beta-TeO$_3$ / r2SCAN+D3(BJ) / conventional cell volume (hexagonal axes, 24 atoms): 271.9 Å³ / volume per atom: 11.33 Å³
HfSn2Se6 (C2/m) / PET-OMat-S+D3(BJ) (machine-learned potential) / conventional cell volume (18 atoms): 457.3 Å³
Li2PdIn (F-43m) / PET-OMAD-S (machine-learned potential) / conventional cell volume: 251.5 Å³ / number of atoms in the cell: 16 / volume per atom: 15.72 Å³
cubic Mn$_3$Ga (Fm-3m) / DFT-LDA / conventional cell volume: 177.7 Å³ / number of formula units Z: 4
scandium indium nitride (Sc$_4$InN$_5$) (Immm) / DFT (PBE) / conventional cell volume: 235.0 Å³ / number of atoms in the cell: 20 / volume per atom: 11.75 Å³
magnesium hafnium oxide (MgHf$_2$O$_5$) (Cmcm) / SevenNet-0 (machine-learned potential) / conventional cell volume: 432.1 Å³ / number of atoms in the cell: 32 / volume per atom: 13.50 Å³
B3 O6 Si1 (C2) / DFT (PBE) / conventional cell volume (Z = 4): 1171 Å³ / volume per atom: 29.27 Å³
antifluorite K$_2$S / DFT (PBEsol) / conventional cell volume: 390.6 Å³ / number of formula units Z: 4 / volume per atom: 32.55 Å³
indium chloride (InCl) (Ibam) / r2SCAN+rVV10 / conventional cell volume: 448.0 Å³ / number of atoms in the cell: 16
titanium telluride (Ti$_5$Te$_4$) (I4/m) / MACE-MPA-0 (machine-learned potential) / conventional cell volume (18 atoms): 391.5 Å³
KLi3O2 (Pn-3m) / HSE06 hybrid DFT / conventional cell volume: 155.2 Å³ / number of formula units Z: 2
zinc beryllium telluride (ZnBeTe$_2$) (P-4m2) / r2SCAN+rVV10 / conventional cell volume: 101.2 Å³ / number of formula units Z: 1
F1 O4 Ru1 Sr1 (C2/m) / SevenNet-l3i5 (machine-learned potential) / conventional cell volume (28 atoms): 578.9 Å³
La3Si2 (P4/mbm) / PBE+D3 / conventional cell volume: 268.1 Å³ / number of formula units Z: 2 / volume per atom: 26.81 Å³
CuPt-ordered Ga$_2$PAs / r2SCAN+D3(BJ) / conventional cell volume (hexagonal axes, 12 atoms): 256.8 Å³
TiO$_2$-II (Pbcn) / DFT (PBEsol) / conventional cell volume: 122.0 Å³ / number of atoms in the cell: 12 / volume per atom: 10.17 Å³